Computed values

r2SCAN + SOC predicts that monoclinic C13H11N [P2_1] has a spin splitting ΔEVB of 0.00 meV and a conduction-band spin splitting of 0.00 meV.
r2SCAN + SOC predicts that monoclinic C13H8CuF3N2Se [C2/m] has a spin splitting ΔEVB of 0.00 meV, a VB spin-splitting coefficient α of 0.00 eV Å, a conduction-band spin splitting of 0.00 meV and a conduction band spin splitting parameter αc of 0.00 eV Å.
r2SCAN + SOC predicts that triclinic Tl2BeSnF6 [P1] has a spin splitting ΔEVB of 6 meV and a conduction-band spin splitting of 210 meV.
r2SCAN + SOC gives bytízite (Cu3SbSe3) a spin splitting ΔEVB of 0.00 meV, a VB spin-splitting coefficient α of 0.00 eV Å, a conduction-band spin splitting of 0.00 meV and a conduction band spin splitting parameter αc of 0.00 eV Å.
r2SCAN + SOC gives tetragonal Ba2SnTe2F2 [P-4m2] a spin splitting ΔEVB of 260 meV, a conduction-band spin splitting of 0.00 meV and a conduction band spin splitting parameter αc of 0.08 eV Å.
r2SCAN + SOC gives orthorhombic indium fluoride [Pnma] a spin splitting ΔEVB of 0.00 meV, a VB spin-splitting coefficient α of 0.00 eV Å, a conduction-band spin splitting of 0.00 meV and a conduction band spin splitting parameter αc of 0.00 eV Å.
r2SCAN + SOC predicts that triclinic ZrSeSBr2 [P-1] has a spin splitting ΔEVB of 0.00 meV, a VB spin-splitting coefficient α of 0.00 eV Å, a conduction-band spin splitting of 0.00 meV and a conduction band spin splitting parameter αc of 0.00 eV Å.
r2SCAN + SOC predicts that C15H13ClNO2PSe [P-1] has a spin splitting ΔEVB of 0.00 meV, a VB spin-splitting coefficient α of 0.00 eV Å, a conduction-band spin splitting of 0.00 meV and a conduction band spin splitting parameter αc of 0.00 eV Å.
r2SCAN + SOC gives triclinic C18H16N14O2Zn [P-1] a spin splitting ΔEVB of 0.00 meV, a VB spin-splitting coefficient α of 0.00 eV Å, a conduction-band spin splitting of 0.00 meV and a conduction band spin splitting parameter αc of 0.00 eV Å.
r2SCAN + SOC gives rhombohedral magnesium thioaluminate [R-3m] a spin splitting ΔEVB of 0.00 meV, a VB spin-splitting coefficient α of 0.00 eV Å, a conduction-band spin splitting of 0.00 meV and a conduction band spin splitting parameter αc of 0.00 eV Å.
r2SCAN + SOC gives orthorhombic silver sodium nitrite [Fdd2] a spin splitting ΔEVB of 1 meV and a conduction-band spin splitting of 2 meV.
r2SCAN + SOC predicts that monoclinic Ca2AgP [P2_1/m] has a spin splitting ΔEVB of 0.00 meV, a VB spin-splitting coefficient α of 0.00 eV Å, a conduction-band spin splitting of 0.00 meV and a conduction band spin splitting parameter αc of 0.00 eV Å.
r2SCAN + SOC predicts that monoclinic K3GaS3 [C2/m] has a spin splitting ΔEVB of 0.00 meV, a VB spin-splitting coefficient α of 0.00 eV Å, a conduction-band spin splitting of 0.00 meV and a conduction band spin splitting parameter αc of 0.00 eV Å.
r2SCAN + SOC predicts that monoclinic LaGaI4 [C2/m] has a spin splitting ΔEVB of 0.00 meV, a VB spin-splitting coefficient α of 0.00 eV Å, a conduction-band spin splitting of 0.00 meV and a conduction band spin splitting parameter αc of 0.00 eV Å.
r2SCAN + SOC gives NaZr2(PO4)3 [R-3c] a spin splitting ΔEVB of 0.00 meV, a VB spin-splitting coefficient α of 0.00 eV Å, a conduction-band spin splitting of 0.00 meV and a conduction band spin splitting parameter αc of 0.00 eV Å.
r2SCAN + SOC gives orthorhombic K5AuO2I2 [Pbam] a spin splitting ΔEVB of 0.00 meV, a VB spin-splitting coefficient α of 0.00 eV Å, a conduction-band spin splitting of 0.00 meV and a conduction band spin splitting parameter αc of 0.00 eV Å.
r2SCAN + SOC predicts that Sr2Pb [Pnma] has a spin splitting ΔEVB of 0.00 meV, a VB spin-splitting coefficient α of 0.00 eV Å, a conduction-band spin splitting of 0.00 meV and a conduction band spin splitting parameter αc of 0.00 eV Å.
r2SCAN + SOC gives triclinic AgBr7 [P-1] a spin splitting ΔEVB of 0.00 meV, a VB spin-splitting coefficient α of 0.00 eV Å, a conduction-band spin splitting of 0.00 meV and a conduction band spin splitting parameter αc of 0.00 eV Å.
r2SCAN + SOC predicts that triclinic ZnF6 [P-1] has a spin splitting ΔEVB of 0.00 meV, a VB spin-splitting coefficient α of 0.00 eV Å, a conduction-band spin splitting of 0.00 meV and a conduction band spin splitting parameter αc of 0.00 eV Å.
r2SCAN + SOC predicts that C13H14N2O6 [P1] has a spin splitting ΔEVB of 0.00 meV and a conduction-band spin splitting of 0.00 meV.
r2SCAN + SOC gives ZrTe6Cl6 [Pbcm] a spin splitting ΔEVB of 0.00 meV, a VB spin-splitting coefficient α of 0.00 eV Å, a conduction-band spin splitting of 0.00 meV and a conduction band spin splitting parameter αc of 0.00 eV Å.
r2SCAN + SOC predicts that rhombohedral Ba4SrSn5O15 [R-3m] has a spin splitting ΔEVB of 0.00 meV, a VB spin-splitting coefficient α of 0.00 eV Å, a conduction-band spin splitting of 0.00 meV and a conduction band spin splitting parameter αc of 0.00 eV Å.
r2SCAN + SOC gives monoclinic C14H9N3O3 [P2_1] a spin splitting ΔEVB of 0.00 meV and a conduction-band spin splitting of 0.00 meV.
r2SCAN + SOC gives monoclinic C13H12BrF3O2 [P2_1] a spin splitting ΔEVB of 6 meV and a conduction-band spin splitting of 0.00 meV.
r2SCAN + SOC gives rhombohedral Ba3In2(HPO3)6 [R-3] a spin splitting ΔEVB of 0.00 meV, a VB spin-splitting coefficient α of 0.00 eV Å, a conduction-band spin splitting of 0.00 meV and a conduction band spin splitting parameter αc of 0.00 eV Å.
r2SCAN + SOC gives trigonal palladium thiophosphate [P-3m1] a spin splitting ΔEVB of 0.00 meV, a VB spin-splitting coefficient α of 0.00 eV Å, a conduction-band spin splitting of 0.00 meV and a conduction band spin splitting parameter αc of 0.00 eV Å.
r2SCAN + SOC predicts that triclinic C10H10F2O4S2 [P-1] has a spin splitting ΔEVB of 0.00 meV, a VB spin-splitting coefficient α of 0.00 eV Å, a conduction-band spin splitting of 0.00 meV and a conduction band spin splitting parameter αc of 0.00 eV Å.
r2SCAN + SOC gives Cs2Hg6S7 [P42nm] a spin splitting ΔEVB of 4 meV and a conduction-band spin splitting of 0.00 meV.
r2SCAN + SOC gives rhombohedral Rb2SrAg2H6 [R-3m] a spin splitting ΔEVB of 0.00 meV, a VB spin-splitting coefficient α of 0.00 eV Å, a conduction-band spin splitting of 0.00 meV and a conduction band spin splitting parameter αc of 0.00 eV Å.
r2SCAN + SOC predicts that monoclinic C4H6ClN3O4 [P2_1/c] has a spin splitting ΔEVB of 0.00 meV, a VB spin-splitting coefficient α of 0.00 eV Å, a conduction-band spin splitting of 0.00 meV and a conduction band spin splitting parameter αc of 0.00 eV Å.
r2SCAN + SOC gives rhombohedral KLi2ScCl6 [R3] a spin splitting ΔEVB of 20 meV and a conduction-band spin splitting of 8 meV.
r2SCAN + SOC gives tetragonal SrAu2S2 [I4_1/amd] a spin splitting ΔEVB of 0.00 meV, a VB spin-splitting coefficient α of 0.00 eV Å, a conduction-band spin splitting of 0.00 meV and a conduction band spin splitting parameter αc of 0.00 eV Å.